First-principles data

According to r²SCAN, LiPaZrS4 (Imma) has a Pa 6d partial density of states at the Fermi level per eV per Pa atom of 0.34, a Pa 5f partial density of states at the Fermi level per eV per Pa atom of 1.38, a Zr 4d partial density of states at the Fermi level per eV per Zr atom of 1.10 and a S 3p partial density of states at the Fermi level per eV per S atom of 0.060.
According to r2SCAN+rVV10, CsZnSbTe<sub>3</sub> (No. 63) has a Zn 3d partial density of states at the Fermi level per eV per Zn atom of 0.001, a Sb 5s partial density of states at the Fermi level per eV per Sb atom of 0.020, a Sb 5p partial density of states at the Fermi level per eV per Sb atom of 0.060, a Te 5s partial density of states at the Fermi level per eV per Te atom of 0.002 and a Te 5p partial density of states at the Fermi level per eV per Te atom of 0.029.
According to r²SCAN, Sc<sub>3</sub>Cu<sub>2</sub>Ga (No. 164) has a Sc 3d partial density of states at the Fermi level per eV per Sc atom of 0.87, a Cu 3d partial density of states at the Fermi level per eV per Cu atom of 0.13, a Ga 4s partial density of states at the Fermi level per eV per Ga atom of 0.014 and a Ga 4p partial density of states at the Fermi level per eV per Ga atom of 0.35.
According to r²SCAN, AuCr<sub>2</sub>S<sub>4</sub> (No. 227) has an Au 5d partial density of states at the Fermi level per eV per Au atom of 0.40, a Cr 3d partial density of states at the Fermi level per eV per Cr atom of 0.28 and a S 3p partial density of states at the Fermi level per eV per S atom of 0.37.
At the r2SCAN+U level, BiFe<sub>2</sub>PaO<sub>8</sub> (No. 119) shows a Bi 6s partial density of states at the Fermi level per eV per Bi atom of 0.057, a Bi 6p partial density of states at the Fermi level per eV per Bi atom of 0.001, a Fe 3d partial density of states at the Fermi level per eV per Fe atom of 0.048, a Pa 6d partial density of states at the Fermi level per eV per Pa atom of 0.007, a Pa 5f partial density of states at the Fermi level per eV per Pa atom of 0.072 and an O 2p partial density of states at the Fermi level per eV per O atom of 0.064.
According to r2SCAN+rVV10, Ba<sub>2</sub>In<sub>2</sub>Sb<sub>2</sub>P (No. 2) has a Ba 5d partial density of states at the Fermi level per eV per Ba atom of 0.11, an In 5s partial density of states at the Fermi level per eV per In atom of 0.078, an In 5p partial density of states at the Fermi level per eV per In atom of 0.17, a Sb 5s partial density of states at the Fermi level per eV per Sb atom of 0.035, a Sb 5p partial density of states at the Fermi level per eV per Sb atom of 0.30 and a P 3p partial density of states at the Fermi level per eV per P atom of 0.073.
According to r²SCAN, RhSn<sub>2</sub> (No. 64) has a Rh 4d partial density of states at the Fermi level per eV per Rh atom of 0.33, a Sn 5s partial density of states at the Fermi level per eV per Sn atom of 0.052 and a Sn 5p partial density of states at the Fermi level per eV per Sn atom of 0.20.
At the r²SCAN level, MgAg2Bi (P4/mmm) shows an Ag 4d partial density of states at the Fermi level per eV per Ag atom of 0.024, a Bi 6s partial density of states at the Fermi level per eV per Bi atom of 0.031 and a Bi 6p partial density of states at the Fermi level per eV per Bi atom of 0.41.
At the r²SCAN level, Ga5Sn (Immm) shows a Ga 4s partial density of states at the Fermi level per eV per Ga atom of 0.079, a Ga 4p partial density of states at the Fermi level per eV per Ga atom of 0.35, a Sn 5s partial density of states at the Fermi level per eV per Sn atom of 0.061 and a Sn 5p partial density of states at the Fermi level per eV per Sn atom of 0.50.
According to r²SCAN, U<sub>3</sub>ZrC<sub>4</sub> (No. 13) has a U 6d partial density of states at the Fermi level per eV per U atom of 0.33, a U 5f partial density of states at the Fermi level per eV per U atom of 1.32, a Zr 4d partial density of states at the Fermi level per eV per Zr atom of 0.36 and a C 2p partial density of states at the Fermi level per eV per C atom of 0.048.
According to r²SCAN, Sr3Cu3Zn8 (Immm) has a Sr 4d partial density of states at the Fermi level per eV per Sr atom of 0.67, a Cu 3d partial density of states at the Fermi level per eV per Cu atom of 0.074 and a Zn 3d partial density of states at the Fermi level per eV per Zn atom of 0.007.
At the r²SCAN level, LaMnAl<sub>4</sub> (No. 63) shows a La 5d partial density of states at the Fermi level per eV per La atom of 0.52, a La 4f partial density of states at the Fermi level per eV per La atom of 0.12, a Mn 3d partial density of states at the Fermi level per eV per Mn atom of 0.75 and an Al 3p partial density of states at the Fermi level per eV per Al atom of 0.28.
According to r²SCAN, Sc<sub>5</sub>Ni<sub>2</sub>Sb (No. 140) has a Sc 3d partial density of states at the Fermi level per eV per Sc atom of 0.92, a Ni 3d partial density of states at the Fermi level per eV per Ni atom of 0.27, a Sb 5s partial density of states at the Fermi level per eV per Sb atom of 0.014 and a Sb 5p partial density of states at the Fermi level per eV per Sb atom of 0.12.
According to r²SCAN, Sc<sub>6</sub>Ge<sub>2</sub>BiTe<sub>3</sub> (No. 12) has a Te 5p partial density of states at the Fermi level per eV per Te atom of 0.042.
According to r²SCAN, CaLaIn<sub>2</sub> (No. 123) has a Ca 3d partial density of states at the Fermi level per eV per Ca atom of 0.33, a La 5d partial density of states at the Fermi level per eV per La atom of 0.84, a La 4f partial density of states at the Fermi level per eV per La atom of 0.11, an In 5s partial density of states at the Fermi level per eV per In atom of 0.040 and an In 5p partial density of states at the Fermi level per eV per In atom of 0.42.
According to r²SCAN, RhIrCuSn (F-43m) has a Rh 4d partial density of states at the Fermi level per eV per Rh atom of 0.51, an Ir 5d partial density of states at the Fermi level per eV per Ir atom of 0.51, a Cu 3d partial density of states at the Fermi level per eV per Cu atom of 0.16, a Sn 5s partial density of states at the Fermi level per eV per Sn atom of 0.015 and a Sn 5p partial density of states at the Fermi level per eV per Sn atom of 0.10.